DFT results

- scheelite-type CsRuO4 (space group I41/a): DFT-r2SCAN atomic volume 20.9 Å^3/atom
- LiAcCl4 (space group I41/a): r2SCAN+rVV10 principal EFG component Vzz at the Cl site -4.65 ×10²¹ V/m², EFG asymmetry parameter η at the Cl site 0.03, abs(CQ) for Cl 9.18 MHz, max. NQR freq. (Cl) 4.59 MHz
- C32H28Cl4CuN6O2 (space group P-1): r2SCAN+rVV10 magnetic moment per atom 0.01 Bohr magnetons per atom
- TiOF2 (space group C2221), T = 300 K: r2SCAN+rVV10 v_median of heat carriers along the axis of smallest κ 1.9 km s⁻¹, median phonon scattering time for heat-carrying modes in the direction of poorest heat conduction 11 ps
- MgZr4Rh (space group P4/mmm): DFT-r2SCAN ⟨v_F²⟩^(1/2) 0.39 ×10⁶ m/s, logarithmic average phonon frequency ω_log 12 meV, α²F(ω)/ω-weighted RMS phonon energy 16 meV, EPC constant λ × second moment of the phonon energy ⟨ω²⟩ 120 meV², median phonon energy weighted by α²F(ω)/ω 13 meV, highest phonon energy ħω_max 31 meV
- Zn2P2Se6 (space group C2/m): DFT-HSE06 calculated electronic band gap 2.17 eV
- MgZnO2 (space group Pna21), n-type carriers: r2SCAN + spin-orbit coupling highest power factor normalised by the relaxation time at 300 K 2.3 ×10¹⁰ W/(m K² s), highest power factor normalised by the relaxation time at 600 K 6.4 ×10¹⁰ W/(m K² s), highest power factor normalised by the relaxation time at 900 K 12 ×10¹⁰ W/(m K² s)
- Ba5Sr4Ca3 (space group P-1): DFT-r2SCAN plasma energy ħω_p 1.49 eV, Fermi velocity vF (rms) 2.74 ×10⁵ m/s, λ × ρ0 66.6 ×10⁻¹⁶ Ω m², minimum plasma energy ħω_p 1.33 eV, highest plasma frequency ωp in any direction 1.68 eV, figure of merit ρλ along the optimal transport axis 52.8 ×10⁻¹⁶ Ω m²
- Dion–Jacobson CsNdTa2O7 (space group P4/mmm): DFT-HSE06 electronic part of the relative permittivity (εel) 3.72, refractive index (RI) 1.93, optical anisotropy Δn 0.065, sub-bandgap reflectance 0.101, electronic polarizability 19.5 Å³ per formula unit
- GeI3F (space group Pnma), P = 4.5 GPa: rVV10 atomic volume 29.5 Å^3/atom
- La2CoGe (space group P21/m): DFT-r2SCAN principal EFG component Vzz at the Co site 4.53 ×10²¹ V/m², EFG asymmetry parameter η at the Co site 0.43, abs(CQ) for Co 46.0 MHz, max. NQR freq. (Co) 9.67 MHz, principal EFG component Vzz at the Ge site -0.64 ×10²¹ V/m², EFG asymmetry parameter η at the Ge site 0.39
- CsInGeCl6 (space group P312): r2SCAN+rVV10 shifted to the HSE06 gap ordinary index no at 589 nm (E ⊥ c) 1.83, RI at 589 nm (along c) 1.80
- BaSbF6 (space group C2/m): DFT-r2SCAN maximum sphere-projected spin moment 0.17 μ_B
- Ca8CuZn2 (space group Cm): DFT-r2SCAN atomic volume 33.8 Å^3/atom
- Cs9Sc(BO3)4 (space group C2): DFT-r2SCAN calculated density 4.11 g cm⁻³, energy above the lowest-energy combination of other phases 54 meV atom⁻¹, E_coh per atom 4.91 eV per atom
- Rb4Tl2S5 (space group P-1): r2SCAN+rVV10 calculated electronic band gap 1.75 eV
- Ti2Cu2B3 (space group Cmcm): DFT-r2SCAN fully quasi-harmonic mean linear thermal expansivity at T = 300 K computed with r2SCAN 8.4 10⁻⁶/K, fraction of the positive contribution to thermal expansion canceled by modes with negative Grüneisen parameters at 300 K (r2SCAN) 0.00 %
- Cu3Au (space group Pmmn): DFT-r2SCAN mean imaginary part of the interband dielectric function from 800 to 2500 nm 15
- Cd7ZnTe8 (space group F-43m), In on Cd's site, site 4a at 0 0 0, in the growth that favours it most: r2SCAN+rVV10 with HSE06 band edges (remark: further charges may be stable) midgap formation energy -0.04 eV
- ScIn2Al (space group I-4m2): DFT-r2SCAN lowest ω_opt(Γ) (< 0 if imaginary) 78.61 cm-1
- Cu2MgO4 (space group I41/a): DFT-r2SCAN Bader partial charge averaged over Cu sites 1.25 e, Bader partial charge averaged over Mg sites 1.78 e, Bader partial charge averaged over O sites -1.07 e
- Ti6IrNi (space group Pm-3): SevenNet-l3i5 (machine-learned potential) formation energy per atom -0.41 eV per atom
- CaC6 (space group R-3m), n-type carriers: r2SCAN + spin-orbit coupling (remark: The undoped crystal's own electrons and holes change the coefficient by 10 μV/K or more up to 10²⁰ per cm³ at 300 K, up to 10²¹ at 600 K and up to 10²¹ at 900 K, and the second set's often at heavier doping and lower temperature too. Those values hang on the overlap, and on giving electrons and holes the same relaxation time. r2SCAN can close a real gap. HSE06 gives these bands no gap) thermopower S with 1e+18 carriers/cm³ at 900 K -5 uV/K, thermopower S with 1e+19 carriers/cm³ at 900 K -5 uV/K, thermopower S with 1e+20 carriers/cm³ at 900 K -5 uV/K, thermopower S with 1e+21 carriers/cm³ at 900 K -5 uV/K
- TaNb2P3 (space group I41md): DFT-PBEsol lowest ω_opt(Γ) (< 0 if imaginary) 64.28 cm-1